Computed values

## Fr2MgH4 (space group I4/mmm)
SOGGA results
volume: 19.1 Å³/atom

## Ca3(SeO4)(TeO3)2 (space group P21), at 300 K
r2SCAN results
median free path (heat carriers): 7.0 nm
median speed (heat carriers): 2.2 km/s
median lifetime (heat carriers): 2.9 ps

## α-Co2P2O7 (space group P21/c)
r2SCAN+U results
bulk modulus: 131 GPa

## Ni3Pt2 (space group I4/mmm)
r2SCAN results
reflectance (450 nm): 67 %
reflectance (550 nm): 67 %
reflectance (633 nm): 73 %
reflectance (650 nm): 74 %

## x-dicalcium silicate (space group P21/c)
r2SCAN results
mean phonon frequency (Ca): 225 cm-1
mean phonon frequency (Si): 588 cm-1
mean phonon frequency (O): 459 cm-1

## SrMg4Sn2 (space group P42/mnm)
r2SCAN+rVV10 results
shear modulus: 25 GPa
Young's modulus: 63 GPa

## Zn2SiS4 (space group I-42m), electrons
r2SCAN+SOC results
Seebeck coefficient at 600 K (doping 1e+18 per cm³): -465 μV/K
Seebeck coefficient at 600 K (doping 1e+19 per cm³): -272 μV/K
Seebeck coefficient at 600 K (doping 1e+20 per cm³): -124 μV/K
Seebeck coefficient at 600 K (doping 1e+21 per cm³): -88 μV/K

## Ba2AgGeSi2 (space group Fmmm)
r2SCAN results
sunlight absorbed by an opaque piece: 58 %
daylight through a 10 nm film: 30 %
width of hyperbolic range: 0.00 eV
mean interband ε2 from 800 to 2500 nm: 14

## HfMoCo2Si2 (space group Pmn21)
HSE06 results
computed band gap: 0.00 eV

## PbB2O3F2 (space group P31m), at 300 K
r2SCAN results
frequency below which heat is carried (50%): 51 cm-1
frequency below which heat is carried (90%): 531 cm-1

## Sc3Te2S2 (space group R-3m)
r2SCAN results
net magnetic moment: 0.00 μB/atom

## Nd4Ti3SnO14 (space group R-3m), (10-17) surface
r2SCAN results
surface energy: 1.18 J/m2

## MgMnGeTe3 (space group Pmn21)
r2SCAN+rVV10 results
bulk modulus: 30 GPa

## Ca3Ge5 (space group P-62m)
r2SCAN results
wavelength (dip in reflectance): 700 nm
reflectance (dip in reflectance): 43 %

## CoP3 (space group Im-3), Co vacancy, in the growth that favours it most
r2SCAN with HSE06 band edges results
remark: further charges may be stable
formation energy with Fermi level at valence band top (charge 0): 2.55 eV
formation energy with Fermi level at valence band top (charge -1): 2.56 eV
formation energy with Fermi level at valence band top (charge -2): 2.59 eV
formation energy with Fermi level at valence band top (charge -3): 2.66 eV

## Ni7PdSi8 (space group P-1), (010) surface, ending in Ni over Si, Si, Ni, Si and Ni and, on the other side, ending in Si over Pd
r2SCAN results
mean surface energy: 1.81 J/m²
mean tensile surface stress averaged over directions: 2.7 N/m